{"compound": "AuCu2Ge4", "space_group": "C2/m, monoclinic", "method": "DFT-r2SCAN", "bulk modulus B0 [GPa]": 101}
{"compound": "SrBi2O7B2", "space_group": "P63/m, hexagonal", "method": "r2SCAN+rVV10", "bulk modulus B0 [GPa]": 82}
{"compound": "HfCa6S8", "space_group": "Fm-3m, cubic", "method": "DFT-PBEsol", "bulk modulus B0 [GPa]": 55}
{"compound": "Ga2Rh3Mn4", "space_group": "P-1, triclinic", "method": "DFT-r2SCAN", "bulk modulus B0 [GPa]": 136}
{"compound": "NiCo7Si16", "space_group": "Fm-3m, cubic", "method": "DFT-r2SCAN", "bulk modulus B0 [GPa]": 196}
{"compound": "La3CuO2S3", "space_group": "Pnma", "method": "DFT-r2SCAN", "bulk modulus B0 [GPa]": 90}
{"compound": "AlAg2Ti", "space_group": "P4/mmm, tetragonal", "method": "EAM (force field)", "remark": "doubtful: it relaxed to a cell whose proportions differ from the given one's by over 8%", "bulk modulus B0 [GPa]": 102}
{"compound": "RuNi15Sr16O48", "space_group": "P1, triclinic", "method": "r2SCAN+U", "bulk modulus B0 [GPa]": 93}
{"compound": "Sc4C2SbS", "space_group": "P-6m2", "method": "DFT-r2SCAN", "bulk modulus B0 [GPa]": 117}
{"compound": "KSrPS4", "space_group": "Pnma", "method": "r2SCAN+rVV10", "bulk modulus B0 [GPa]": 23}
{"compound": "CrDySe3", "space_group": "Pnma, orthorhombic", "method": "r2SCAN+rVV10", "bulk modulus B0 [GPa]": 72}
{"compound": "Pd7RhS8", "space_group": "Pm", "method": "DFT-r2SCAN", "bulk modulus B0 [GPa]": 125}